At the r²SCAN level, Zn6Y2Ca [P6/mmm] shows a principal EFG component V_zz at the Ca site of -0.35 ×10²¹ V/m², a η of the EFG at Ca of 0.00, a Ca NQCC (absolute value) of 0.346 MHz, a position of the highest-frequency peak in the calcium NQR spectrum of 0.074 MHz, a principal EFG component V_zz at the Y site of -2.47 ×10²¹ V/m² and a η of the EFG at Y of 0.00.

At the r2SCAN+rVV10 level, RbFrS2 [Imm2] shows a principal EFG component V_zz at the S site of 27.7 ×10²¹ V/m², a η of the EFG at S of 0.03, a S NQCC (absolute value) of 46.4 MHz and a position of the highest-frequency peak in the sulfur NQR spectrum of 23.2 MHz.